AgCu₃O₂ (No. 166) by r²SCAN+D4 → conduction-band effective mass 1.11 m₀
Li₂MgS₂ (No. 115) by r²SCANh → theoretical E_gap 4.4 eV
CaY₂S₂F₄ (No. 139) by r2SCAN → ρ_calc 4.33 g/cm3, energy above the lowest-energy combination of other phases 11 meV atom⁻¹, cohesive energy 5.84 eV per atom
InGaSSe, two-dimensional structure, two layers, parallel, Se over S by PBE+D3(BJ) → binding energy per unit area between the two layers 0.188 J m⁻²
Ba₂CuOsO₆ (No. 139) by r2SCAN → E_form -1.9 eV per atom
Sc2AlBiO6 (R3) by PBEsol0 → theoretical E_gap 4.7 eV
TlBiO₂ (No. 3) by HSE06 → net spin moment 0.0 Bohr magnetons per atom
zinc blende GaN (No. 216) by B3PW91 → theoretical E_gap 3.0 eV; vs experimental value: band gap 3.28 eV (zincblende, 0 K)
Ra₂CrWO₆ (No. 139) by r²SCAN+U+rVV10 → E_form -2.7 eV per atom
HfO2: polar orthorhombic HfO2 with 1 La and 2 O added, and 1 Hf removed, in charge state −1, structure 27982c by our DFT code (PBEsol) → energy change from the start -0.23 eV
KHfF₅ (No. 20) by r²SCAN+rVV10 → cell volume per atom 18 A^3/atom
PbTaO₄ (No. 194) by r²SCAN+rVV10 → ρ_calc 10.19 g/cm3, energy above the lowest-energy combination of other phases 313 meV atom⁻¹, cohesive energy 5.86 eV per atom, N(E_F) 0.51 per eV per atom
Lu₄PbC₂Sb (No. 194) by r²SCAN+rVV10 → cell volume per atom 20 A^3/atom
BaCaNI (No. 160) by r²SCAN+rVV10 → ρ_calc 4.99 g/cm3, energy above the lowest-energy combination of other phases 78 meV atom⁻¹, cohesive energy 4.01 eV per atom
(Ca₁₁Y₁)(Al₄Sc₃Mg₁)(Si₉Ge₃)O₄₈:Ce garnet by VASP (LDA) → unit-cell parameter of the host 11.963 Å, energy of the emitted photon 2.551 eV, vibrational width (T = 300 K) 210 meV
Li₂TiTeO₆ (No. 34) by r2SCAN → bulk modulus K 112 GPa